First-principles data

Calculations on SiSeS (P2₁/c, monoclinic) with a learned potential, harmonic, at constant volume, without any electrons' part, on a structure that the potential relaxed and DFT didn't yield a harmonic heat capacity at 298 K by a learned potential of 62.7 J/(mol K).
With r2SCAN, we obtain for ZnCo₈Sc₃ (R3m, rhombohedral) an energy above hull of 0.0 meV/atom, a cohesive energy of 4.50 eV/atom, a states at Fermi level of 0.95 per eV per atom, an unenhanced Sommerfeld coefficient of 26.9 mJ/(mol K²) and a density of 6.97 g/cm³.
Calculations on Ag₃SiCl₂F₆ (C2/m, monoclinic) with r2SCAN yield an energy above hull of 0.0 meV/atom, a cohesive energy of 3.75 eV/atom, a states at Fermi level of 0.31 per eV per atom, an unenhanced Sommerfeld coefficient of 8.6 mJ/(mol K²) and a density of 4.87 g/cm³.
With r2SCAN+rVV10, we obtain for defect chalcopyrite CdAl2Te4 (I-4) a vibrational entropy (50 K) of 51.8 J/(mol K), a vibrational entropy (100 K) of 119.0 J/(mol K), a vibrational entropy (200 K) of 214.2 J/(mol K), a vibrational entropy (298 K) of 277.9 J/(mol K), a vibrational entropy (600 K) of 396.2 J/(mol K) and a vibrational entropy (1000 K) of 484.4 J/(mol K).
Calculations on Pd₆VZr (P4/mmm, tetragonal) with r2SCAN yield an energy above hull of 6 meV/atom, a cohesive energy of 4.93 eV/atom, a states at Fermi level of 0.28 per eV per atom, an unenhanced Sommerfeld coefficient of 5.20 mJ/(mol K²) and a density of 10.56 g/cm³.
Calculations on Li4CoTeO6 (C2) with harmonic phonons (r2SCAN, with PBEsol+U's Born charges) yield a vibrational entropy at 298 K by r2SCAN of 206 J/(mol K), a harmonic heat capacity at 298 K by r2SCAN of 228 J/(mol K), a highest phonon at Γ without the LO shift by r2SCAN of 661 cm⁻¹, a most imaginary phonon (negative, or 0 if there is none) by r2SCAN of 0 cm⁻¹, a lowest optical phonon at Γ (negative if imaginary) by r2SCAN of 114 cm⁻¹ and a mean phonon frequency by r2SCAN of 366 cm⁻¹.
Calculations on Ba₈Sb (I4/mmm, tetragonal) with r2SCAN yield an energy above hull of 93 meV/atom, a cohesive energy of 2.37 eV/atom, a states at Fermi level of 0.74 per eV per atom, an unenhanced Sommerfeld coefficient of 15.75 mJ/(mol K²), a density of 3.95 g/cm³ and a formation energy with spin-orbit coupling of -0.279 eV/atom.
Calculations on Hf₂Sb₃Te (Cm, monoclinic) with a learned potential, harmonic, on a structure that the potential relaxed and DFT didn't yield a ratio of the lowest phonon gap's upper edge to its lower (1 if there is no gap) by a learned potential of 1, a zero-point energy by a learned potential of 23.1 meV per atom and a vibrational entropy at 298 K by a learned potential of 237.0 J/(mol K).
Calculations on RhAgO₃ (Pmma, orthorhombic) with r2SCAN yield an energy above hull of 64 meV/atom, a cohesive energy of 3.94 eV/atom, a states at Fermi level of 0.57 per eV per atom, an unenhanced Sommerfeld coefficient of 6.70 mJ/(mol K²) and a density of 7.39 g/cm³.
Calculations on spinel Sc₂ZnSe₄ with r2SCAN, harmonic, at constant volume yield a harmonic heat capacity at 298 K by r2SCAN of 165.2 J/(mol K).
Calculations on Ti4NbAu3 (P4/mmm) with r2SCAN yield an energy above hull of 85 meV/atom, a cohesive energy of 4.75 eV/atom, a states at Fermi level of 0.90 per eV per atom, an unenhanced Sommerfeld coefficient of 16.96 mJ/(mol K²), a density of 10.57 g/cm³ and a formation energy with spin-orbit coupling of -0.346 eV/atom.
Calculations on ZnRu₂La₃ (P4/mmm, tetragonal) with r2SCAN yield an energy above hull of 182 meV/atom, a cohesive energy of 4.50 eV/atom, a states at Fermi level of 0.78 per eV per atom, an unenhanced Sommerfeld coefficient of 11.04 mJ/(mol K²) and a density of 7.94 g/cm³.